DFT results

Q: What does r2SCAN+U give for SrMo2O2(P2O7)2 (P21/c)?
A: The electrons per atom (filled shells, Mo 4d) is 3.5, the band centre from the valence band top (filled shells, Mo 4d) is -4.48 eV, the electrons per atom (filled shells, P 3p) is 1.1, the band centre from the valence band top (filled shells, P 3p) is -6.07 eV, the electrons per atom (filled shells, O 2p) is 5.0 and the band centre from the valence band top (filled shells, O 2p) is -3.70 eV.

Q: What does DFT-r2SCAN give for Sn3AuLa3 (C2/m, No. 12)?
A: The electrons per atom (filled shells, La 5d) is 2.2, the band centre from the Fermi level (filled shells, La 5d) is -1.87 eV, the electrons per atom (filled shells, La 4f) is 0.1, the band centre from the Fermi level (filled shells, La 4f) is -1.54 eV, the electrons per atom (filled shells, Au 5d) is 9.6 and the band centre from the Fermi level (filled shells, Au 5d) is -4.97 eV.

Q: What does DFT-r2SCAN give for AlGa2ZnY (I-4m2, No. 119)?
A: The electrons per atom (filled shells, Y 4d) is 2.2, the band centre from the Fermi level (filled shells, Y 4d) is -2.74 eV, the electrons per atom (filled shells, Zn 3d) is 9.9, the band centre from the Fermi level (filled shells, Zn 3d) is -8.21 eV, the electrons per atom (filled shells, Ga 4s) is 1.1 and the band centre from the Fermi level (filled shells, Ga 4s) is -7.78 eV.

Task: estimate the DFT-r2SCAN result for V2Ac3N6 (I4/mmm, No. 139).
Answer: electrons per atom (filled shells, N 2p) 3.9 and band centre from the Fermi level (filled shells, N 2p) -3.65 eV